First-principles data

rhombohedral HfCaSb2 (R3m) was studied in DFT (PBEsol), where its ΔEf equals -0.71 eV/atom.
Within DFT (r2SCAN), cubic SrNa10Si12 (I-43m) is found to have a ΔEf of -0.05 eV/atom.
Within MS2, hexagonal Ga2Au3Sr (P6/mmm) is found to have a ΔEf of -0.50 eV/atom.
Within DFT (r2SCAN), monoclinic HfMgNa2Se4 (P2/m) is found to have a ΔEf of -1.51 eV/atom.
trigonal AgLaCs2I6 (P-3m1) was studied in vdW-DF3-opt1, where its ΔEf equals -1.62 eV/atom.
Within DFT (r2SCAN), LaRh2In5 (Immm) is found to have a ΔEf of -0.55 eV/atom.
Within r2SCAN+rVV10, monoclinic ordered La3SnTe1.5Se0.5 (C2/m) is found to have a ΔEf of -1.65 eV/atom.
triclinic NpCaLi2Br8 (P-1) was studied in r2SCAN+rVV10, where its ΔEf equals -1.80 eV/atom.